At the r2SCAN+rVV10 level, Y₃Te₂ (R3̄m, No. 166) shows a calculated electronic band gap of 0.00 eV.
According to HSE, Zn₂AgBO₄ (I4̄2m, No. 121) has a calculated electronic band gap of 2.13 eV.